First-principles data

Crystal & Space group & Case & Method & Remark & Result & experimental value \\
\hline
CuCrTe4 & P2/m & - & r²SCAN+rVV10 & - & DOS at the Fermi level 0.26 per eV per atom & - \\
CuPtAsO6 & P-31c & - & r2SCAN & - & first-neighbor distance r(As–O) 1.84 Å; first-neighbor distance r(Pt–O) 1.98 Å; first-neighbor distance r(Cu–O) 2.07 Å & - \\
Sr3CaS4 & Cmmm & - & HSE06 & - & calculated Eg 3.41 eV & - \\
InAlP2 & P-4m2 & interstitial O & the study of a defect (r²SCAN, against HSE06's band edges) & - & defect formation energy for a midgap Fermi level, minimized over the allowed atomic chemical potentials 2.23 eV; energy to form the interstitial from its elemental reservoir at a mid-gap Fermi level -2.29 eV & - \\
Mg3Pd3Sn & Cmmm & - & r2SCAN & - & first-neighbor distance r(Mg–Pd) 2.73 Å; first-neighbor distance r(Pd–Sn) 2.76 Å & - \\
MnSc2VO6 & P1 & at 300 kelvin & r²SCAN+U & - & lattice thermal conductivity along the a axis 8.0 W/m·K; κL along b 7.5 W/m·K; lattice thermal conductivity along [001] 7.4 W/m·K & - \\
In2S3 & Cmc21 & at 600 kelvin & r²SCAN+rVV10 & - & Λ_median of heat-carrying phonons 25 nm; median group speed of heat-conducting phonon modes 1.9 km/s; τ_median of heat-conducting phonons 9.0 ps & - \\
InAlSeS2 & Cmc21 & at 300 K & r²SCAN+rVV10 & - & Λ_median of heat-carrying phonons 68 nm; median group speed of heat-conducting phonon modes 2.2 km/s; τ_median of heat-conducting phonons 27 ps & - \\
Bi3SbTe6 & R-3m & - & r²SCAN and r²SCAN+rVV10 & - & static εr 88.6 & - \\
Sr2ZnP2 & Cmc21 & - & r²SCAN+rVV10 with HSE06 band edges & - & p-type doping limit above the VBM -0.26 eV; n-type pinning energy below the conduction band minimum 0.13 eV & - \\
CSe2 & P42/mnm & under an applied pressure of 1 GPa & HSE06+BSE & - & binding energy of the first direct exciton 1.261 eV; energy of the first bright exciton 1.691 eV & - \\
Ca2OsBiO6 & R-3 & -1% biaxial strain parallel to (0001) & r2SCAN & - & net spin moment 0.30 μB/atom & - \\
MgNiIn3 & P21/m & - & r2SCAN & - & principal EFG component Vzz at the Mg site 1.62 ×10²¹ V/m²; quadrupole asymmetry parameter for magnesium 0.03; Mg quadrupolar coupling magnitude 7.80 MHz; maximum magnesium nuclear quadrupole resonance (NQR) frequency 2.34 MHz; principal EFG component Vzz at the Ni site -0.90 ×10²¹ V/m²; quadrupole asymmetry parameter for nickel 0.44 & - \\
LaHfPt2Al & I-4m2 & - & r2SCAN & - & hyperbolic bandwidth 0.00 eV; average interband ε₂ between 800 and 2500 nm 36 & - \\
orthorhombic Cr7C3 & - & - & optB86b-vdW & - & spin magnetic moment of Cr 0.00 μ_B & - \\
Ca3MgZn3 & Imm2 & - & HISS & - & calculated Eg 0.00 eV & - \\
Ca2NbMoO6 & P21/c & - & r²SCAN+U & - & ∂Eg/∂p -11.0 meV/GPa; calculated dE_g/d ln V 1.89 eV; calculated direct band gap deformation potential ∂Eg,dir/∂ln V 1.25 eV; logarithmic volume derivative of the magnetic moment 0.18; bulk modulus under hydrostatic loading 172 GPa & - \\
amorphous Si76B24 oxide & - & - & r2SCAN & a learned potential made the glass & static dielectric constant 3.74 & - \\
Y4Cu3In & R-3m & - & r2SCAN & - & Y 4d contribution to N(EF) in states per eV per Y atom 0.83; Cu 3d contribution to N(EF) in states per eV per Cu atom 0.11; In 5s contribution to N(EF) in states per eV per In atom 0.021; In 5p contribution to N(EF) in states per eV per In atom 0.52 & - \\
Ti5MoCo4 & P4/mmm & Zr_Ti defect (site 2 of 3), 1 in every 20 substituted & N12 & doubtful: it includes the strain energy of another functional's geometry & substitutional energy 0.27 eV & - \\
C12H12CdI2N2 & C2/c & - & r²SCAN+rVV10 & - & mh* (2° from c) 4.1 mₑ; mh* along b 10 mₑ & - \\
LBO (LiB3O5) & - & - & r²SCAN+rVV10 & - & formation energy per atom -2.62 eV per atom & formation enthalpy -1113.7 kcal/mol for Li2B6O10 (polycrystal, 298 K, solution calorimetry) \\
Sr3CuAg & C2/m & - & r2SCAN & - & stiffness coefficient c44 11.9 GPa; stiffness coefficient c55 10.2 GPa; stiffness coefficient c66 8.5 GPa; stiffness coefficient c15 6.7 GPa; stiffness coefficient c25 -0.5 GPa; stiffness coefficient c35 5.0 GPa & - \\
3C-SiC & F-43m & interstitial H & r2SCAN & - & (+1/−1) CTL above the VBM 1.29 eV & - \\
HfPdSn(110) with a Cu2HgGeS4(110) overlayer & - & - & r²SCAN+rVV10 & - & ideal work of separation 2.25 J m⁻²; shortest film–substrate distance 2.40 Å; interface dipole (ID) 1.13 eV & - \\
Ag2GeSe2S & Cmc21 & - & HSE06 + spin-orbit coupling & - & 600 K conductivity-to-relaxation-time ratio (undoped) 0.00015 ×10¹⁸ per Ω m s; 900 K conductivity-to-relaxation-time ratio (undoped) 0.0083 ×10¹⁸ per Ω m s & - \\
Zn4InGaO7 & P63/mmc & - & r2SCAN & - & mass density 6.06 g/cm³; ΔE vs. competing phases 13 meV per atom; atomization energy per atom 4.15 eV per atom & - \\
Ba(OH)2·H2O & Pmc21 & (010) surface, ending in OH over 2 H & r²SCAN+rVV10 & - & cleavage energy per unit area 45.0 meV Å⁻²; tensile surface stress τ averaged over in-plane directions 0.4 N/m & - \\
SrGdCuSe3 & Pnma & - & r²SCAN+rVV10 & the magnetic order is undecided & maximum local magnetic moment 6.98 μ_B; saturation magnetization 0.00 T; lowest energy among non-FM spin configurations, referenced to FM -1 meV per magnetic atom & - \\
B2AsP & R3m & - & r²SCAN+rVV10 & - & bulk modulus K 157 GPa & - \\
B6C & R-3m & - & r2SCAN & - & root-mean-square displacement of B along one axis at 298 K 0.059 Å; root-mean-square displacement of C along one axis at 298 K 0.056 Å & - \\
MgSc2HfN4 & P2/m & electrons & HSE06 + spin-orbit coupling & - & (S²σ/τ)_max at T = 300 K 4.4 ×10¹⁰ W/(m K² s); (S²σ/τ)_max at T = 600 K 13 ×10¹⁰ W/(m K² s); (S²σ/τ)_max at T = 900 K 27 ×10¹⁰ W/(m K² s) & - \\